Q: What does r²SCAN give for Zr3VSe6 (R-3)?
A: The bulk modulus is 59 GPa.